At the r2SCAN+U+rVV10 level, monoclinic RbNaMnI₄ (space group P2₁/m) shows a dNN(Mn–I) of 2.68 Å, a dNN(Na–I) of 3.14 Å and a dNN(Rb–I) of 3.54 Å.
According to DFT (r2SCAN), tetragonal VNiRhPt (space group I-4m2) has a dNN(Ni–Rh) of 2.62 Å, a dNN(V–Pt) of 2.62 Å and a dNN(V–Rh) of 2.62 Å.
At the DFT-PBEsol level, cubic Laves phase HfW₂ shows a logarithmic average phonon frequency ω_log with spin-orbit coupling of 16.7 meV and a product λ⟨ω²⟩ of EPC constant and mean square phonon frequency (SOC included) of 66 meV².
At the hybrid DFT (HSE06) level, the point defect Cd_Al in tetragonal LiCuAl₂Se₄ (space group I-42m) (site fraction 1/8) (remark: doubtful: it includes the strain energy of another functional's geometry) shows a ΔE_sub of 2.17 eV.
According to hybrid DFT (HSE06), tetragonal BaVO₂H (space group P4/mmm) (lattice fixed to that of SrVO₂H) has a calculated Eg of 2.14 eV.
According to DFT (r2SCAN), tetragonal LaAgMo₂O₈ (space group I-4) (at a temperature of 300 K) has an a-axis phonon thermal conductivity κph of 1.8 W/mK, a κ_lat (b axis) of 1.8 W/mK and a κL,c of 1.5 W/mK.
According to r2SCAN with HSE06 band edges, As vacancy in Cu6Hg3As4S12 (space group R3) (site 9b at 0.17 0.12 0.99) has a number of unpaired electrons per defect of charge +1 of 0.00, a number of unpaired electrons per defect of charge -1 of 0.00 and a number of unpaired electrons per defect of charge -2 of 1.
According to DFT (r2SCAN), tetragonal Y₂CoPt₄Ga₃ (space group P-4m2) has a maximum spin moment within an atomic sphere of 1.99 μ_B.